DFT results

Formula; Symmetry; Method; Result
HgAg; P2_13; DFT-PBE; unit cell volume (Z = 4) 168.7 Å³
PbInTlHf4B2N; R3m; DFT-r2SCAN; "unit cell volume (hexagonal axes) 515.4 Å³; number of atoms in the cell 30"